When MgZrSnO4 (Pc, No. 7) is calculated with r2SCAN+rVV10, the unit cell volume (56 atoms) is 767.2 Å³.
We ran r2SCAN on Mo3Al4B2 (P-1, No. 2) and found that its unit cell volume is 918.7 Å³ and its number of formula units Z is 8.
When MoCuP2 (P63/mmc) is calculated with r2SCAN, the unit cell volume is 115.4 Å³ and the number of atoms in the cell is 8.
We ran Tersoff (force field) on SiGe (Pmna, No. 53) and found that its unit cell volume is 170.2 Å³ and its number of formula units Z is 4.
We ran r2SCAN on FeOCl-type zirconium nitride iodide and found that its unit cell volume is 151.6 Å³ and its number of atoms in the cell is 6.
We ran r2SCAN on TaGe (P63/mmc, No. 194) and found that its unit cell volume is 87.17 Å³ and its number of atoms in the cell is 4.
We ran r2SCAN on Ho5In3 (I4/mcm, No. 140) and found that its unit cell volume is 879.0 Å³ and its number of atoms in the cell is 32.
When LaPtAuAl5 (Imm2, No. 44) is calculated with PBEsol, the unit cell volume (Z = 2) is 299.1 Å³.
We ran r2SCAN on RbIn3O5 (Pnma, No. 62) and found that its unit cell volume is 547.6 Å³ and its number of formula units Z is 4.
We ran HSEsol on Ag6Mo10O33 (P-1, No. 2) (remark: it relaxed far from the starting structure) and found that its unit cell volume (Z = 1) is 661.5 Å³ and its volume per atom is 13.50 Å³.
We ran r2SCAN on MgFe6Ge6 (Immm, No. 71) and found that its unit cell volume (26 atoms) is 360.4 Å³.
When HfZr3Au8 (Immm, No. 71) is calculated with OFR2, the unit cell volume is 438.3 Å³ and the number of atoms in the cell is 24.
When ErMgAg (P-62m, No. 189) is calculated with r2SCAN, the unit cell volume is 204.8 Å³ and the number of formula units Z is 3.
We ran PBE on LuYAl2O6 (Fm-3m, No. 225) and found that its unit cell volume is 401.7 Å³ and its number of atoms in the cell is 40.
When LiNiO2 (lithium nickel dioxide) (I41/amd, No. 141) is calculated with r2SCAN+U, the unit cell volume is 266.9 Å³, the number of formula units Z is 8 and the volume per atom is 8.340 Å³.
We ran optB88-vdW on In4P3Sb (P3m1, No. 156) and found that its unit cell volume is 234.5 Å³ and its number of formula units Z is 1.
We ran r2SCAN on LiMnP (P4/nmm, No. 129) and found that its unit cell volume (Z = 2) is 94.62 Å³.
When Ti3TaRu3Co (P4mm) is calculated with LDA (remark: doubtful), the unit cell volume (Z = 1) is 109.8 Å³ and the volume per atom is 13.73 Å³.
We ran SCAN on Fe5Sn (P-3m1) and found that its unit cell volume is 77.72 Å³ and its number of formula units Z is 1.
We ran PET-OMAD-S (machine-learned potential) on LiGaS2 (lithium gallium disulfide) (P-3m1, No. 164) and found that its unit cell volume (Z = 1) is 64.79 Å³ and its volume per atom is 16.20 Å³.
We ran r2SCAN on TlCuTc2O8 (C2/m, No. 12) and found that its unit cell volume is 391.4 Å³, its number of atoms in the cell is 24 and its volume per atom is 16.31 Å³.
When Hf2CoNi3Si4 (C222, No. 21) is calculated with SevenNet-l3i5 (machine-learned potential), the unit cell volume (20 atoms) is 271.7 Å³.
When CsScIBr3 (P21/c) is calculated with HSE06, the unit cell volume is 1054 Å³, the number of formula units Z is 4 and the volume per atom is 43.93 Å³.
We ran EAM (force field) on Co2PdNi (R-3m, No. 166) and found that its unit cell volume (hexagonal axes, Z = 6) is 293.2 Å³.
When CdHgSeTe (R3m) is calculated with r2SCAN, the unit cell volume (hexagonal axes) is 387.7 Å³ and the number of formula units Z is 3.
We ran optB88-vdW on Tl2TeBr6 (P4/mnc, No. 128) and found that its unit cell volume (18 atoms) is 599.0 Å³.
We ran r2SCAN+rVV10 on MgZr4Te8 (C2/m, No. 12) and found that its unit cell volume is 764.4 Å³ and its number of atoms in the cell is 26.
When NaNO3 (nitrate of soda) (Ama2, No. 40) is calculated with r2SCAN, the unit cell volume (Z = 4) is 246.6 Å³.
When Mg4ZnS4Te (I-4, No. 82) is calculated with mBEEF, the unit cell volume (20 atoms) is 477.0 Å³ and the volume per atom is 23.85 Å³.
When FrCeCuS3 (Cmcm, No. 63) is calculated with r2SCAN+rVV10, the unit cell volume is 648.5 Å³ and the number of formula units Z is 4.
When Fe2Ni3Ag (P4/mmm, No. 123) is calculated with PBEsol, the unit cell volume is 70.29 Å³ and the number of formula units Z is 1.
When Ag4Cl3F2 (C2/c, No. 15) is calculated with r2SCAN, the unit cell volume is 743.4 Å³ and the number of formula units Z is 4.